Computed values

Ba2CuMgV2F14 (C2/c)
functional: r2SCAN+U
avg. Bader charge (Ba): 1.76 e
avg. Bader charge (Cu): 1.39 e
avg. Bader charge (Mg): 1.82 e
avg. Bader charge (V): 2.11 e
avg. Bader charge (F): -0.78 e

Ca<sub>2</sub>O<sub>8</sub>PaPu (Cmmm, orthorhombic)
functional: r²SCAN
magnetic moment on the plutonium atom: 1.09 Bohr magnetons

CdMg<sub>3</sub>Te<sub>4</sub> (P-43m, cubic), indium on the cadmium site (In<sub>Cd</sub>), in the growth that favours it most
functional: r2SCAN+rVV10 with HSE06 band edges
formation energy at the VBM for charge state +1: -1.18 eV
formation energy at the VBM for charge state -1: 3.21 eV

Cl<sub>6</sub>FeIn<sub>2</sub>Pb (R-3, rhombohedral), -2.4% uniaxial strain along [11-20]
functional: MS-B86bl
net magnetic moment μ: 0.4 Bohr magnetons per atom